DFT results

Crystal & Space group & System & Functional & Remark & Result \\
\hline
cubic In₂O₃ & - & Mo-C pair (Mo_{In}–C_{O}) & hybrid DFT (HSE06) & the host may rearrange around C_O–Mo_In(+8); C_O–Mo_In(+8) may not be converged; C_O(+5) may not be converged; a level of C_O–Mo_In may be missing & association energy (positive if bound) for C_{O}••••• + Mo_{In}••• → (C_{O}–Mo_{In})•••••••• -4.45 eV \\
CsAgHfS3 & P21/m & - & r²SCAN+rVV10 & - & convex hull distance ΔE_hull 0.0 meV atom⁻¹; atomization energy per atom 4.71 eV atom⁻¹; ρ_calc 5.63 g cm⁻³; formation energy with SOC -1.401 eV atom⁻¹ \\